r2SCAN gives NbMnPd$_{6}$ in P4/mmm a bulk modulus B of 187 GPa.
r²SCAN+rVV10 predicts that Sn4AsTe2S in P2/m has a bulk modulus B of 56 GPa.
r2SCAN gives Nb$_{6}$FeRh in Pm$\bar{3}$ a bulk modulus B of 193 GPa.
r2SCAN gives CaCu2Ga2 in P4/nmm a bulk modulus B of 80 GPa.